Calculated properties

With r2SCAN, we obtain for monoclinic CsPbTaO4 (cesium lead tantalum oxide) [Cm] a magnetic moment of 0.00 μB/formula unit.